| Compound | Symmetry | Functional | Theoretical VBM–CBM gap [eV] |
|---|---|---|---|
| InNiSn | F-43m, cubic | r2SCAN+rVV10 | 0.00 |
| Zr4CTe5 | C2/m, monoclinic | HSE | 0.00 |
| YPd2Zn3 | P6/mmm, hexagonal | r²SCAN | 0.00 |
| Ga2IrO6 | P42/mnm | HSE | 1.03 |